Computed values

In4P6N12S in Cm | HSE06 | calculated min. direct gap 1.73 eV | bandgap calculated with spin–orbit coupling (SOC) 1.52 eV
CaI3Li in P21/m | r2SCAN+rVV10 | ΔE(VB1–VB2) 0.08 eV
ZnAlSbTe in R3m, Te on Sb's site | r2SCAN+rVV10 with HSE06 band edges | FWHM at 300 K of the luminescence from hole capture by a centre of charge -1 0.29 eV
Ag5LaS4 in C2/m | r2SCAN | energy above the hull (EAH) 56 meV/atom | energy of cohesion 3.69 eV/atom | D_calc 6.03 g/cm³
Ag2Se4Tl2U in C2/m | r2SCAN+rVV10 | hole effective mass along b 0.78 mₑ | hole eff. mass (22° from ab-plane normal) 12 mₑ | m*_h (2° off [10−1]) 25 mₑ
ScW2Re2C4 in P-3m1, (01-12) surface | r2SCAN | WF 4.3 eV
Ca2S5Sb2 in P21/c, nitrogen replacing sulfur (N_S), lattice site 4e (0.5, 0.01, 0.65), growth environment where the defect forms most readily | r2SCAN+rVV10 with HSE06 band edges | energy of formation for net charge -1 with the electron chemical potential at the VBM 3.45 eV
CrN2 in P63/mmc, (10-10)-oriented surface, NM calculation | r2SCAN | surface energy γ 3.1 J m-2
Mg7S5SeTe in R3m | r2SCAN | formation energy -1.5 eV/atom
CaNi2Sn in P63/mmc | r2SCAN | real part of the dielectric function at 633 nm -1.4 | imaginary dielectric function ε_2(633 nm) 9.6
Cd2Hg2Te5Zn in I-4m2 | r2SCAN + SOC (remark: The undoped crystal's own electrons and holes change the coefficient by 10 μV/K or more up to 10¹⁹ per cm³ at 600 K and up to 10¹⁹ at 900 K, and the second set's often at heavier doping and lower temperature too. Those values, of which some even have their sign reversed, hang on the gap, and on giving electrons and holes the same relaxation time. r2SCAN usually makes a gap too narrow. HSE06 gives these bands a gap of 0.60 eV) | intrinsic conductivity per unit relaxation time (σ/τ) at T = 300 K 0.0058 ×10¹⁸ per Ω m s | intrinsic conductivity per unit relaxation time (σ/τ) at T = 600 K 0.19 ×10¹⁸ per Ω m s | intrinsic conductivity per unit relaxation time (σ/τ) at T = 900 K 0.69 ×10¹⁸ per Ω m s
Ag2InBSe4 in I-4, (102) surface | r2SCAN | surface energy γ 0.3 J m-2
As4Sn3 in P-43m | r2SCAN+rVV10 | formation energy -0.1 eV/atom
CdSnAs2(101) grown on BP(110) | r2SCAN+rVV10 with HSE06 band edges | valence-band offset (CdSnAs2 minus BP) 0.62 eV | conduction-band offset (CdSnAs2 minus BP) -1.14 eV
TlMnTiCl6 in Cc | r2SCAN+U+rVV10 | per-atom electron population of the occupied Tl(6s) states 2.0 | band center ε_6s − E_VBM of occupied Tl states -3.72 eV | per-atom electron population of the occupied Tl(6p) states 0.7 | per-atom electron population of the occupied Mn(3d) states 5.2 | band center ε_3d − E_VBM of occupied Mn states -3.44 eV | per-atom electron population of the occupied Ti(3d) states 2.4
AlCo6Sn5 in Cmmm | r2SCAN | electronic density of states near the Fermi level (within about 0.4 eV) 0.236 states/eV per atom | spin polarization P close to the Fermi level 12.85 % | highest spin moment of any atom 1.019 μB
Fe13O15 in P-1 | r2SCAN+U | r2SCAN+U BTE phonon MFP at 50% thermal conductivity accumulation at 300 K 26.9 nm | Γ_4ph/Γ_total of heat-carrying phonons at 300 K (r2SCAN+U, BTE) 5.8 % | normalised phonon thermal conductivity κ_ph/κ_ph,bulk at grain size d = 50 nm and T = 300 K (r2SCAN+U) 69.9 %
C3N3Sb2Zr8 in P-3m1, 121Sb Mössbauer resonance | r2SCAN | Sb IS vs. InSb 0.28 mm/s | Mössbauer quadrupole coupling of antimony 8.36 mm/s | electric field gradient V_zz at Sb -19.1 ×10²¹ V/m² | EFG asymmetry (Sb) 0.00
Ge3La2LiNi4 in P4mm | r2SCAN (remark: the magnetic order is undecided) | net spin moment 0.1 Bohr magnetons per atom
NaSbF4 in P21/c, neutral F vacancy, site 4e at 0.26 0.6 0.16, F-rich | r2SCAN+rVV10 | defect formation energy without geometry optimisation 5.19 eV | net moment change 1 μB
C10H6Cl6CuN2 in C2/c | r2SCAN+rVV10 shifted to the HSE06 gap | photon energy at which the direct absorption coefficient reaches 1 μm⁻¹ 3.23 eV | calculated absorption threshold measured from the band-gap energy 0.03 eV | photon energy at which the direct absorption coefficient reaches 10 μm⁻¹ 4.48 eV | 589 nm absorption coefficient due to k-conserving transitions 0.00 per μm | photovoltaic efficiency limit of a 0.5 μm film from direct optical transitions 1.6 %
La3Mg2Zn in Cmmm | r2SCAN | Bader volume averaged over La sites 30.4 Å^3 | Bader volume averaged over Mg sites 27.7 Å^3 | Bader volume averaged over Zn sites 30.9 Å^3
C16H12O2S9 in P-1 | r2SCAN+rVV10 | energy above the hull (EAH) 236 meV/atom | energy of cohesion 4.73 eV/atom | D_calc 1.80 g/cm³
LaInO3(001) grown on InGaAs2(100) [zincblende (110)] | r2SCAN+rVV10 with HSE06 band edges | valence-band offset (LaInO3 minus InGaAs2) -2.31 eV | conduction-band offset (LaInO3 minus InGaAs2) 1.48 eV
TiO2 in P321 | HSE06 (remark: without LO-TO splitting) | highest phonon wavenumber at q = 0 (without LO–TO splitting) 851 cm⁻¹ [experiment: TiO2 (rutile, P42/mnm): highest zone-centre phonon = 826 cm⁻¹ (B2g, highest Raman-active mode)]
film of Cd on Si(110) | r2SCAN | interfacial energy 0.81 J m-2
L10 CuPd | HSE06 (remark: doubtful) | electronic density of states near the Fermi level (within about 0.4 eV) 0.383 states/eV per atom
Co5MgTi4 in P4/mmm, (001)-oriented surface | r2SCAN | surface energy γ 1.5 J m-2
AtBa2O6Rb in R-3 | r2SCAN (remark: without LO-TO splitting) | highest phonon wavenumber at q = 0 (without LO–TO splitting) 649 cm⁻¹
GeHg3O4 in P1 | r2SCANh | formation energy -0.9 eV/atom
C4FeHo2 in Ibam | r2SCAN | shear modulus of elasticity 72.0 GPa | Young's modulus E 188 GPa | Poisson's ratio 0.30 | D_calc 8.16 g/cm³ | bulk modulus B 155 GPa | universal anisotropy index A^U 1.1
Cu2LiO2 in Pnma | Meep, on r2SCAN with the gap of HSE06 | wire-grid polarizer extinction ratio at 365 nm 6.6 dB | TM transmittance of the wire-grid polarizer at 365 nm 86 %